DFT results

Within DFT-r2SCAN, tetragonal AgLa4 (space group I4/m) is found to have a total magnetization of 0.00 μB per formula unit.
Ba4Bi3O11 (space group Amm2) was studied in DFT-r2SCAN, where its net moment m per formula unit equals 0.00 μ_B.
tetragonal OsBaB (space group P4/nmm) was studied in DFT-r2SCAN, where its net magnetic moment equals 0.00 μB per formula unit.
Within r²SCAN+rVV10, Rb2CuCl4 (space group Cmce) is found to have a net moment of 1.00 μB/formula unit.